DFT results

PET-OMAD-S (machine-learned potential) predicts that Ge2 Y1 (C2/m, monoclinic) has a unit cell volume of 254.0 Å³, a number of atoms in the cell of 12 and a volume per atom of 21.16 Å³.
DFT-LDA gives Cd2 Cs2 Cu2 S3 Se1 (Cm, monoclinic) a unit cell volume of 511.5 Å³ and a number of formula units Z of 2.
OFR2 gives Hf2GaSb3 (P-4m2) a unit cell volume (6 atoms) of 129.8 Å³.
r²SCAN gives NiRuZnSn (F-43m) a unit cell volume (16 atoms) of 228.0 Å³.
r2SCAN+U gives β-BiFeO3 (Pnma) a unit cell volume of 240.4 Å³ and a number of atoms in the cell of 20.
r2SCAN+D3(BJ)-ATM gives In1 Rh2 V2 (I4/mmm, tetragonal) a unit cell volume (10 atoms) of 146.4 Å³.
MACE-MPA-0 (machine-learned potential) gives Ni3 V2 (Cmcm, orthorhombic) a unit cell volume (20 atoms) of 235.2 Å³.
r²SCAN gives Ir2 Li1 Sb1 (I4/mmm, tetragonal) a unit cell volume (8 atoms) of 117.3 Å³ and a volume per atom of 14.66 Å³.
SCAN gives Te (Pm-3m) a unit cell volume of 31.44 Å³ and a number of atoms in the cell of 1.
PET-OMAD-S (machine-learned potential) predicts that Pd5 Rh3 (I-4m2, tetragonal) has a unit cell volume of 226.1 Å³ and a number of atoms in the cell of 16.
r²SCAN gives BaAu3In2 (Cmcm) a unit cell volume (24 atoms) of 605.0 Å³.
mBEEF predicts that F1 Lu1 Se1 (P4/nmm, tetragonal) has a unit cell volume (Z = 2) of 99.95 Å³.
r2SCAN-L gives α′-Ag3In (Pm-3m) a unit cell volume (4 atoms) of 75.32 Å³.
r2SCAN+rVV10 gives KMn2PSe (I4mm) a unit cell volume of 225.6 Å³ and a number of formula units Z of 2.
GFN1-xTB (tight binding) gives As2 B3 Ga1 N2 (R3m, rhombohedral) a unit cell volume (hexagonal axes, Z = 3) of 270.5 Å³ and a volume per atom of 11.27 Å³.
GGA-PBE gives Al2 O6 Sc1 Y1 (P-3m1, trigonal) a unit cell volume of 113.0 Å³ and a number of atoms in the cell of 10.
r2SCAN+rVV10 gives Gd2SbAs (R-3m) a unit cell volume (hexagonal axes) of 331.6 Å³, a number of formula units Z of 3 and a volume per atom of 27.63 Å³.
r²SCAN predicts that La1 Sc3 Si3 (Immm, orthorhombic) has a unit cell volume (Z = 4) of 602.6 Å³.
GGA-PBEsol predicts that In1 La2 O6 Ti1 (P4/mmm, tetragonal) has a unit cell volume of 129.9 Å³ and a number of atoms in the cell of 10.
GGA-PBEsol predicts that Fe1 La2 P3 Rh4 (P-4m2, tetragonal) has a unit cell volume of 164.8 Å³ and a number of formula units Z of 1.
PET-OMat-S (machine-learned potential) gives Al4 Co3 Pt1 (Im-3m, cubic) a unit cell volume (16 atoms) of 200.6 Å³.
GGA-PBEsol gives Ba2 Bi2 O2 Te3 (C2/m, monoclinic) a unit cell volume of 527.4 Å³, a number of atoms in the cell of 18 and a volume per atom of 29.30 Å³.
r2SCAN+rVV10 predicts that F3 Fe1 Na1 (Pnma, orthorhombic) has a unit cell volume (20 atoms) of 236.8 Å³.
r2SCAN+U+rVV10 predicts that LiTl2MnCl6 (P-3m1) has a unit cell volume (10 atoms) of 237.9 Å³ and a volume per atom of 23.79 Å³.
r²SCAN gives Ga1 Ni3 Y2 (R-3m, rhombohedral) a unit cell volume (hexagonal axes) of 288.9 Å³ and a number of atoms in the cell of 18.
r²SCAN gives hcp FeH a unit cell volume (Z = 2) of 27.24 Å³.
r²SCAN predicts that Al1 Co2 Cu2 Ti2 Zn1 (P-4m2, tetragonal) has a unit cell volume (Z = 1) of 100.9 Å³ and a volume per atom of 12.61 Å³.
GGA-PBE gives Ca4 La1 Pt2 (C2/c, monoclinic) a unit cell volume (28 atoms) of 850.6 Å³ and a volume per atom of 30.38 Å³.
HSE06+D3 gives CdAlAsSe (R3m) a unit cell volume (hexagonal axes, 12 atoms) of 293.6 Å³ and a volume per atom of 24.47 Å³.
r2SCAN+rVV10 predicts that TiV2W (Immm) has a unit cell volume (Z = 2) of 117.5 Å³ and a volume per atom of 14.68 Å³.
HSE predicts that Ba1 Cu1 O2 (Cmmm, orthorhombic) has a unit cell volume of 120.5 Å³ and a number of formula units Z of 2.
r2SCAN+rVV10 gives Au1 Mg1 S4 Sc1 Si1 (P1, triclinic) a unit cell volume of 1452 Å³ and a number of formula units Z of 9.